[MACE-MPA-0 (machine-learned potential)] Li2AgSb [Cmcm]: unit cell volume (Z = 4) = 329.9 Å³, volume per atom = 20.62 Å³